r²SCAN with spin–orbit coupling gives mobile electrons in Nd2HgO4 (C2/m, no. 12) a Seebeck coefficient at 300 K and a carrier concentration of 1e+18 cm⁻³ of -533 μV/K, a Seebeck coefficient at 300 K and a carrier concentration of 1e+19 cm⁻³ of -336 μV/K, a Seebeck coefficient at 300 K and a carrier concentration of 1e+20 cm⁻³ of -155 μV/K and a Seebeck coefficient at 300 K and a carrier concentration of 1e+21 cm⁻³ of -32 μV/K.